DFT results

Tl2HfSe3 (P2_1/m, monoclinic); r2SCAN+rVV10; second-order elastic constant C44 22.9 GPa; second-order elastic constant C55 25.5 GPa; second-order elastic constant C66 15.7 GPa; second-order elastic constant C15 7.2 GPa; second-order elastic constant C25 -11.2 GPa; second-order elastic constant C35 3.6 GPa
(100) Ag2Al2SSe3 surface (C2, monoclinic), film thickness 5.4 Å; HSE; calculated band gap 2.5 eV